First-principles data

r²SCAN predicts that TiRhGa5 in P4/mmm has a L* value of 77, an a* value of -3, a CIELAB b* of 4 and a chroma in the CIE L*a*b* colour space of 5.